crystal & symmetry & method & result \\
\hline
LuLaO₃ & #161 & r2SCAN & net magnetic moment 0.00 μB/formula unit \\
BiAgCa & #62 & r²SCAN+rVV10 & magnetic moment 0.00 μB/formula unit \\